First-principles data

r2SCAN run on ScZr3Fe8 (R3m) finished: mean Sc Bader volume = 10.9 Å^3, mean Zr Bader volume = 14.7 Å^3, mean Fe Bader volume = 15.3 Å^3
r2SCAN run on HfCoGe₂ (#129) finished: size of the Co NMR quadrupolar coupling CQ = 18.8 MHz, highest nuclear quadrupole resonance frequency of cobalt = 3.69 MHz